Computed values

YAu4Al8Si (I4/mmm, #139) | r2SCAN | interband part of Im ε(ω) at a photon energy of 3 eV: 18 | interband part of Im ε(ω) at a photon energy of 5 eV: 7.3
Pt6CuZn10 (P-31m, #162) | r2SCAN | interband part of Im ε(ω) at a photon energy of 0.5 eV: 153 | interband part of Im ε(ω) at a photon energy of 0.75 eV: 64 | interband part of Im ε(ω) at a photon energy of 1 eV: 46 | interband part of Im ε(ω) at a photon energy of 1.25 eV: 26 | interband part of Im ε(ω) at a photon energy of 1.5 eV: 16 | interband part of Im ε(ω) at a photon energy of 2 eV: 9.2
RhZn2In (I4/mmm) | r2SCAN | interband part of Im ε(ω) at a photon energy of 0.5 eV: 13 | interband part of Im ε(ω) at a photon energy of 0.75 eV: 26 | interband part of Im ε(ω) at a photon energy of 1 eV: 20 | interband part of Im ε(ω) at a photon energy of 1.25 eV: 19 | interband part of Im ε(ω) at a photon energy of 1.5 eV: 18 | interband part of Im ε(ω) at a photon energy of 2 eV: 16
MgFe6Ge6 (P6/mmm, #191) | r2SCAN | interband part of Im ε(ω) at a photon energy of 0.5 eV: 64 | interband part of Im ε(ω) at a photon energy of 0.75 eV: 49 | interband part of Im ε(ω) at a photon energy of 1 eV: 35 | interband part of Im ε(ω) at a photon energy of 1.25 eV: 33 | interband part of Im ε(ω) at a photon energy of 1.5 eV: 28 | interband part of Im ε(ω) at a photon energy of 2 eV: 21